Calculated properties

| Crystal | Space group | Method | Remark | E_form [eV atom⁻¹] |
|---|---|---|---|---|
| Na6CuF8 | I4/mmm | r2SCAN meta-GGA | - | -2.73 |
| orthorhombic CrNiSi2 | Pbam, orthorhombic | r2SCAN meta-GGA | - | -0.28 |
| monoclinic Sr3Sc2Bi4 | C2/m, monoclinic | r2SCAN+rVV10 | - | -0.92 |
| monoclinic Zr2W3Si4 | P2_1/c, monoclinic | r2SCAN meta-GGA | - | -0.56 |
| orthorhombic Ti2ZrPd4Ge2Si2 | Immm, orthorhombic | DFT (PBEsol) | - | -0.83 |
| rhombohedral Ca3Al2Se6 | R3, rhombohedral | HSE06 hybrid DFT | - | -1.50 |
| Ba2MgAg4Zn3 | P-4m2 | r2SCAN meta-GGA | - | -0.19 |
| cubic MgHf3N4 | Pm-3m, cubic | DFT (PBEsol) | - | -1.76 |
| monoclinic ordered Cs0.5Rb0.5TlHgS2 | P2, monoclinic | DFT-LDA | doubtful: it includes the strain energy of another functional's geometry | -0.56 |
| Mg2PbN | Cmcm | r2SCAN meta-GGA | - | -0.52 |
| Cs2Hg2ThS5 | P2/c | r2SCAN+rVV10 | - | -1.30 |
| Ti6RhNi | Pm-3 | DFT (PBEsol) | - | -0.33 |